At the PBEsol level, tetragonal TaTi2Ru3 [P4/mmm] shows a conventional cell volume (Z = 1) of 87.35 Å³.